Simulation summary

With r²SCAN+rVV10, we obtain for orthorhombic GeI3Tl in #62 an occupation n_6s per Tl atom of 2.0, an occupied Tl 6s band center relative to the valence band maximum of -4.47 eV, an occupation n_6p per Tl atom of 0.9, an occupation n_4s per Ge atom of 2.0, an occupied Ge 4s band center relative to the valence band maximum of -6.52 eV and an occupation n_4p per Ge atom of 1.9.

Measurements on O3Rh2 (Pbca) find a density of 8.19 g/cm³ (III, orthorhombic, X-ray density, metastable at room temperature, X-ray diffraction). With r²SCAN, we obtain for beta-O3Rh2 an energy above the hull (EAH) of 0.0 meV atom⁻¹, a cohesive energy of 4.77 eV per atom and a theoretical density of 8.13 g cm⁻³.